DFT results

At the r²SCAN level, Al10 Ba3 Ge1 O20 (C2/m) (T = 300 K) shows a median mean free path Λ of thermal energy carriers of 65 nm, a median group velocity of heat-carrying phonons of 3.2 km/s and a median τph (heat carriers) of 18 ps.

According to HISS, Fe1 Mn2 Pd9 (P3̄m1) (lattice fixed to that of Mn₂FeNi₉) has a calculated band-gap energy of 0.00 eV.

According to r²SCAN, the (010) surface of Cu2CdSnSeS3 (Cm) (ending in CdSnSeS over CuS) has a vacuum work function of 5.23 eV.

According to r²SCAN, Lu1 O8 Rb1 S2 (P2/c) has a number of electrons in occupied 4p states per Rb atom of 6.0, an occupied Rb 4p band center relative to the valence band maximum of -7.79 eV, a number of electrons in occupied 5d states per Lu atom of 1.2, an occupied Lu 5d band center relative to the valence band maximum of -4.03 eV, a number of electrons in occupied 4f states per Lu atom of 14 and an occupied Lu 4f band center relative to the valence band maximum of -1.93 eV.

At the r2SCAN+U, at the ground state's structure level, Li2 O4 Si1 Sr1 (I4̄2m) shows an estimated depth of the Ce³⁺ 5d level below the conduction band edge of 1.56 eV.

At the r²SCAN level, Ga1 In3 N2 P1 Sb1 (Cm) shows a formation energy of -0.01 eV/atom.

At the r2SCAN+rVV10 level, C2H12ClNNa2O8P2 (P21/m) shows an averaged Cl self-IFC of 50 N/m.

According to HSE06 + SOC, p-type carriers in Cu1 Ga1 O4 Pt1 (Imma) has a thermoelectric power (TEP) at 900 K with doping of 1e+18 per cubic centimetre of 819 μV K⁻¹, a thermoelectric power (TEP) at 900 K with doping of 1e+19 per cubic centimetre of 667 μV K⁻¹, a thermoelectric power (TEP) at 900 K with doping of 1e+20 per cubic centimetre of 469 μV K⁻¹ and a thermoelectric power (TEP) at 900 K with doping of 1e+21 per cubic centimetre of 274 μV K⁻¹.

According to r²SCAN, Mn8 Mo3 Si8 (Pnma) has a density of states at the Fermi energy of 0.36 per eV per atom.

According to r2SCAN+rVV10, Pm-3m NdCd(110) on P4mm PbTiO3(100) (remark: this method failed a lab check: work of separation) has an ideal work of separation (W_sep) of 2.33 J/m2.

At the PET-OMat-S (machine-learned potential) level, Cu4 W1 (C2/m) shows an average volume per atom of 13.1 Å³/atom.

According to r²SCAN, Bi1 Ge2 Sb1 Se5 (Cm) (remark: without LO-TO splitting) has a top zone-centre optical mode of 209 cm-1.

According to r²SCAN, Al9 Ir4 Sc11 (Cmmm) has an imaginary part of the interband dielectric function at 0.5 eV of 83, an imaginary part of the interband dielectric function at 0.75 eV of 54, an imaginary part of the interband dielectric function at 1 eV of 39, an imaginary part of the interband dielectric function at 1.25 eV of 28, an imaginary part of the interband dielectric function at 1.5 eV of 23 and an imaginary part of the interband dielectric function at 2 eV of 18.

According to r2SCAN+rVV10, amorphous Hf64Ti36 oxide (remark: a learned potential made the glass) has a constant-volume specific heat (harmonic approximation, 100 K) of 0.133 J/(g K), a constant-volume specific heat (harmonic approximation, 150 K) of 0.206 J/(g K), a constant-volume specific heat (harmonic approximation, 200 K) of 0.264 J/(g K), a constant-volume specific heat (harmonic approximation, 250 K) of 0.308 J/(g K), a constant-volume specific heat (harmonic approximation, 300 K) of 0.340 J/(g K) and a constant-volume specific heat (harmonic approximation, 400 K) of 0.382 J/(g K).

According to r2SCAN+U, Co2 O8 P2 Sr1 (P1̄) has a gravimetric heat capacity at constant volume (298 K) of 0.560 J/(g K).

According to HSE, Ga2 Se5 Sn2 (Pna2₁) has a calculated direct gap Eg^dir of 1.99 eV, a bandgap calculated with spin–orbit coupling (SOC) of 1.77 eV and a calculated lowest direct energy gap with spin–orbit effects of 1.94 eV.

According to r²SCAN, Mg4Pd2Pt (R-3m) has a real permittivity ε′ at 633 nm of -11 and an imaginary permittivity ε″ at 633 nm of 11.

According to r²SCAN, Fe1 Ta2 (I4/mmm) has an imaginary part of the interband dielectric function at 0.5 eV of 43, an imaginary part of the interband dielectric function at 0.75 eV of 38, an imaginary part of the interband dielectric function at 1 eV of 34, an imaginary part of the interband dielectric function at 1.25 eV of 39, an imaginary part of the interband dielectric function at 1.5 eV of 35 and an imaginary part of the interband dielectric function at 2 eV of 31.

According to HSE, TiNbVW (F-43m) (at 4.5 GPa) has a lowest optical-branch frequency at the BZ center (negative for an imaginary mode) of 153.9 cm-1.

According to r²SCAN, the (100) surface of TaRh2Zn (I4/mmm) (10.2 Å film) has a surface energy per unit area of 2.55 J/m2.

According to r2SCAN+U, RbU(BO3)2 (R-3) has a number of electrons in occupied 4p states per Rb atom of 6.0, an occupied Rb 4p band center relative to the valence band maximum of -9.07 eV, a number of electrons in occupied 6d states per U atom of 1.6, an occupied U 6d band center relative to the valence band maximum of -4.23 eV, a number of electrons in occupied 5f states per U atom of 2.5 and an occupied U 5f band center relative to the valence band maximum of -1.52 eV.

At the r²SCAN level, Ca1 Pd4 Sc3 (R3̄m) shows a principal component of the electric field gradient at the calcium site of -0.39 ×10²¹ V/m², a calcium electric field gradient (EFG) asymmetry parameter of 0.00, an absolute value of the nuclear quadrupole coupling constant of calcium of 0.381 MHz and a highest nuclear quadrupole resonance frequency of calcium of 0.082 MHz.

At the r²SCAN level, Al1 In2 N3 (Cmc2₁) shows an a-axis hole mass mh,a of 1.6 m_e, a hole effective mass along the b axis of 1.7 m_e and a hole eff. mass (c direction) of 2.3 m_e.

At the r2SCAN + SOC level, Co1 Mn3 (I4/mmm) shows a MAE density of 0.64 MJ/m³, an anisotropy energy E_ani of 0.052 meV per magnetic atom, an anisotropy field Ba of 1.5 T, a dimensionless magnetic hardness (κ) of 0.82, a theoretical limit of the magnetic energy product (BH)_max of 241 kJ/m³ and a spin-only saturation magnetization μ₀M_s of 1.10 T.